| crystal | symmetry | functional | magnetization due to electron spin [T] |
|---|---|---|---|
| orthorhombic Ti6CoN4 | Cmcm | r²SCAN with spin–orbit coupling | 0.06 |
| CoNiGa2 | P4/mmm | r²SCAN with spin–orbit coupling | 0.29 |
| orthorhombic Co5Ti6 | Cmmm | r²SCAN with spin–orbit coupling | 0.19 |
| trigonal Cr3SeI4Cl3 | P3m1 | r²SCAN with spin–orbit coupling | 0.33 |
| cubic Fe11Si5 | Pm-3m | r²SCAN with spin–orbit coupling | 1.09 |
| cubic AlNiCoV | F-43m | r²SCAN with spin–orbit coupling | 0.73 |
| Fe4Rh2Pd3 | P-3m1 | r²SCAN with spin–orbit coupling | 1.52 |
| Cu4BrCl5 | Pmmn | r²SCAN with spin–orbit coupling | 0.11 |